At the r²SCAN+rVV10 level, ordered Mg0.5Cd0.5Se (P-4m2) shows a mass-specific isochoric heat capacity at 298 K of 0.318 J/(g K).
According to r2SCAN, LaCuOS (lanthanum copper oxysulfide) (P4/nmm) has a mass-specific isochoric heat capacity at 298 K of 0.358 J/(g K).
At the r²SCAN+U level, Cr2F7 (Imma) shows a mass-specific isochoric heat capacity at 298 K of 0.744 J/(g K).
At the r²SCAN+U level, MnIn2F6 (P-1) shows a mass-specific isochoric heat capacity at 298 K of 0.501 J/(g K).
According to r²SCAN+rVV10, TiSnS3 (Pnma) has a mass-specific isochoric heat capacity at 298 K of 0.433 J/(g K).
At the r2SCAN level, CaIn2P2 (P63/mmc) shows a mass-specific isochoric heat capacity at 298 K of 0.349 J/(g K).
At the r²SCAN+rVV10 level, Hg3Se2Cl2 (I2_13) shows a mass-specific isochoric heat capacity at 298 K of 0.204 J/(g K).
According to r2SCAN, SrAg2GeSe2S2 (C2) has a mass-specific isochoric heat capacity at 298 K of 0.315 J/(g K).